DFT results

formula & method & remark & result \\
\hline
P-3m1 La2O3(0001) on P63/mmc GaS(0001) & r2SCAN+rVV10 with HSE06 band edges & - & valence band step from GaS to La$_{2}$O$_{3}$ 0.11 eV; conduction band step from GaS to La$_{2}$O$_{3}$ 3.11 eV \\
silicon diselenide (010) [Ibam]/indium nitride (11$\bar{2}$0) [P6$_{3}$mc] heterostructure & r2SCAN+rVV10 with HSE06 band edges & - & valence band step from InN to SiSe$_{2}$ -0.96 eV; conduction band step from InN to SiSe$_{2}$ 1.02 eV \\
bismuth oxyselenide (103) [I4/mmm]/antimony selenide (101) [Pnma] heterostructure & r2SCAN+rVV10 with HSE06 band edges & - & valence band step from Sb$_{2}$Se$_{3}$ to Bi$_{2}$O$_{2}$Se -0.0773 eV \\
boron suboxide (01$\bar{1}$2) [R$\bar{3}$m]/silica(10$\bar{1}$0) [P3$_{2}$21] heterostructure & r2SCAN+rVV10 with HSE06 band edges & - & valence band step from SiO$_{2}$ to B$_{6}$O 3.89 eV; conduction band step from SiO$_{2}$ to B$_{6}$O -1.17 eV \\
I222 Ag2BaSnSe4(001)/P6_3mc CdSe(11-20) junction & r2SCAN+rVV10 with HSE06 band edges & - & valence band step from CdSe to Ag$_{2}$BaSnSe$_{4}$ 1.20 eV; conduction band step from CdSe to Ag$_{2}$BaSnSe$_{4}$ 0.610 eV \\
ceria(111) [Fm$\bar{3}$m]/thorium(IV) nitride (0001) [R$\bar{3}$m] heterostructure & r2SCAN+rVV10 with HSE06 band edges & - & valence band step from Th$_{3}$N$_{4}$ to CeO$_{2}$ -1.89 eV; conduction band step from Th$_{3}$N$_{4}$ to CeO$_{2}$ -0.65 eV \\
silica(100) [P4$_{1}$2$_{1}$2]/copper indium sulfide (101) [I$\bar{4}$2d] heterostructure & r2SCAN+rVV10 with HSE06 band edges & - & valence band step from CuInS$_{2}$ to SiO$_{2}$ -3.62 eV; conduction band step from CuInS$_{2}$ to SiO$_{2}$ 2.75 eV \\
Sr$_{3}$GaN$_{3}$(0001) [P6$_{3}$/m]/zirconia(101) [P4$_{2}$/nmc] heterostructure & r2SCAN+rVV10 with HSE06 band edges & - & valence band step from ZrO$_{2}$ to Sr$_{3}$GaN$_{3}$ 1.70 eV; conduction band step from ZrO$_{2}$ to Sr$_{3}$GaN$_{3}$ -2.57 eV \\
sodium chloride (110) [Fm$\bar{3}$m]/strontium fluoride (111) [Fm$\bar{3}$m] heterostructure, lattice match 3 & r2SCAN+rVV10 with HSE06 band edges & - & valence band step from SrF$_{2}$ to NaCl 2.03 eV; conduction band step from SrF$_{2}$ to NaCl -0.356 eV \\
RbPrSe$_{2}$(10$\bar{1}$4) [R$\bar{3}$m]/Ca$_{4}$As$_{2}$O(001) [I4/mmm] heterostructure & r2SCAN+rVV10 with HSE06 band edges & 4f levels left out & valence band step from Ca$_{4}$As$_{2}$O to RbPrSe$_{2}$ -0.92 eV; conduction band step from Ca$_{4}$As$_{2}$O to RbPrSe$_{2}$ -0.27 eV \\
calcium peroxide (001) [I4/mmm]/Na$_{2}$PtO$_{2}$(001) [Immm] heterostructure & r2SCAN+rVV10 with HSE06 band edges & - & valence band step from Na$_{2}$PtO$_{2}$ to CaO$_{2}$ -1.66 eV \\
I-42d CdSnAs2(110) on F-43m CdSe(110) & r2SCAN+rVV10 with HSE06 band edges & not checked against measurements & valence band step from CdSe to CdSnAs$_{2}$ 0.84 eV; conduction band step from CdSe to CdSnAs$_{2}$ -0.36 eV \\
indium niobate (110) [P2/c]/cesium fluoride (110) [Fm$\bar{3}$m] heterostructure & r2SCAN+rVV10 with HSE06 band edges & - & valence band step from CsF to InNbO$_{4}$ 0.79 eV; conduction band step from CsF to InNbO$_{4}$ -1.69 eV \\
calcium stannate (010) [Pnma]/strontium titanate (100) [Pm$\bar{3}$m] heterostructure & r2SCAN+rVV10 with HSE06 band edges & - & valence band step from SrTiO$_{3}$ to CaSnO$_{3}$ -0.656 eV; conduction band step from SrTiO$_{3}$ to CaSnO$_{3}$ 0.216 eV \\
MgSe$_{2}$(100) [Pa$\bar{3}$]/SrMg$_{2}$Sb$_{2}$(10$\bar{1}$1) [P$\bar{3}$m1] heterostructure & r2SCAN+rVV10 with HSE06 band edges & - & valence band step from SrMg$_{2}$Sb$_{2}$ to MgSe$_{2}$ -0.95 eV; conduction band step from SrMg$_{2}$Sb$_{2}$ to MgSe$_{2}$ 0.42 eV \\
tin disulfide (0001) [P$\bar{3}$m1]/lead chloride (100) [Pnma] heterostructure & r2SCAN+rVV10 with HSE06 band edges & - & valence band step from PbCl$_{2}$ to SnS$_{2}$ 1.05 eV; conduction band step from PbCl$_{2}$ to SnS$_{2}$ -0.928 eV \\
calcium molybdate (001) [I4$_{1}$/a]/bismuth telluride (0001) [R$\bar{3}$m] heterostructure & r2SCAN+rVV10 with HSE06 band edges & - & valence band step from Bi$_{2}$Te$_{3}$ to CaMoO$_{4}$ -2.85 eV; conduction band step from Bi$_{2}$Te$_{3}$ to CaMoO$_{4}$ 1.70 eV \\
P-4m2 AlInP2(100) [zincblende (110)] on I-42d CuInSe2(110) & r2SCAN+rVV10 with HSE06 band edges & - & valence band step from CuInSe$_{2}$ to AlInP$_{2}$ -0.388 eV; conduction band step from CuInSe$_{2}$ to AlInP$_{2}$ 1.06 eV \\
zinc sulfide (110) [F$\bar{4}$3m]/Ga$_{2}$AsP(100) [P$\bar{4}$m2] [zincblende (110)] heterostructure & r2SCAN+rVV10 with dielectric-dependent hybrid r2SCAN band edges & not checked against measurements & valence band step from Ga$_{2}$AsP to ZnS -1.59 eV; conduction band step from Ga$_{2}$AsP to ZnS 0.53 eV \\
I4/mcm CsN3(100) on P63mc ZnS(10-10) [4H polytype] & r2SCAN+rVV10 with HSE06 band edges & - & valence band step from ZnS to CsN$_{3}$ -1.23 eV; conduction band step from ZnS to CsN$_{3}$ 0.726 eV \\
calcium scandate (001) [Pnma]/gallium nitride (100) [F$\bar{4}$3m] heterostructure, lattice match 2 & r2SCAN+rVV10 with HSE06 band edges & - & valence band step from GaN to CaSc$_{2}$O$_{4}$ -1.13 eV; conduction band step from GaN to CaSc$_{2}$O$_{4}$ 1.06 eV \\
thorium disulfide (001) [Pnma]/tungsten diselenide (0001) [P6$_{3}$/mmc] heterostructure & r2SCAN+rVV10 with HSE06 band edges & - & valence band step from WSe$_{2}$ to ThS$_{2}$ -0.0716 eV; conduction band step from WSe$_{2}$ to ThS$_{2}$ 0.161 eV \\
I-42d AgInS2(110) on I-42d CdSnP2(110) & r2SCAN+rVV10 with dielectric-dependent hybrid r2SCAN band edges & not checked against measurements & valence band step from CdSnP$_{2}$ to AgInS$_{2}$ -0.60 eV; conduction band step from CdSnP$_{2}$ to AgInS$_{2}$ -0.13 eV \\
I-42d CuInS2(101) on Fm-3m BaO(100) & r2SCAN+rVV10 with HSE06 band edges & - & valence band step from BaO to CuInS$_{2}$ -0.24 eV; conduction band step from BaO to CuInS$_{2}$ -2.28 eV \\
yttrium iodide (0001) [R$\bar{3}$]/aluminum titanate (011) [Cmcm] heterostructure & r2SCAN+rVV10 with HSE06 band edges & - & valence band step from Al$_{2}$TiO$_{5}$ to YI$_{3}$ 0.942 eV; conduction band step from Al$_{2}$TiO$_{5}$ to YI$_{3}$ -0.399 eV \\
potassium magnesium fluoride (100) [Pm$\bar{3}$m]/strontium molybdate (001) [I4$_{1}$/a] heterostructure & r2SCAN+rVV10 with HSE06 band edges & - & valence band step from SrMoO$_{4}$ to KMgF$_{3}$ -0.663 eV; conduction band step from SrMoO$_{4}$ to KMgF$_{3}$ 3.95 eV \\
F-43m BN(100) on Cmcm Ca3VN3(100) & r2SCAN+rVV10 with HSE06 band edges & - & valence band step from Ca$_{3}$VN$_{3}$ to BN -0.398 eV; conduction band step from Ca$_{3}$VN$_{3}$ to BN 3.49 eV \\
AlGaAs$_{2}$(112) [P$\bar{4}$m2] [zincblende (110)]/bismuth ferrite (11$\bar{2}$0) [R3c] heterostructure & r2SCAN+rVV10 with HSE06 band edges & - & valence band step from BiFeO$_{3}$ to AlGaAs$_{2}$ 2.08 eV; conduction band step from BiFeO$_{3}$ to AlGaAs$_{2}$ 0.45 eV \\
indium monoselenide (0001) [R3m]/calcium sulfide (100) [Fm$\bar{3}$m] heterostructure & r2SCAN+rVV10 with HSE06 band edges & - & valence band step from CaS to InSe -0.133 eV; conduction band step from CaS to InSe -2.40 eV \\
zinc tin arsenide (101) [I$\bar{4}$2d]/cadmium tin arsenide (101) [I$\bar{4}$2d] heterostructure, lattice match 3 & r2SCAN+rVV10 with HSE06 band edges & not checked against measurements & valence band step from CdSnAs$_{2}$ to ZnSnAs$_{2}$ 0.00 eV; conduction band step from CdSnAs$_{2}$ to ZnSnAs$_{2}$ 0.45 eV \\
yttrium disilicate (110) [C2/m]/indium arsenide (110) [F$\bar{4}$3m] heterostructure & r2SCAN+rVV10 with HSE06 band edges & - & valence band step from InAs to Y$_{2}$Si$_{2}$O$_{7}$ -3.04 eV; conduction band step from InAs to Y$_{2}$Si$_{2}$O$_{7}$ 3.29 eV \\
germanium dioxide (110) [P4$_{2}$/mnm]/carbon(110) [Fd$\bar{3}$m] heterostructure & r2SCAN+rVV10 with HSE06 band edges & - & valence band step from C to GeO$_{2}$ -1.44 eV; conduction band step from C to GeO$_{2}$ -2.99 eV \\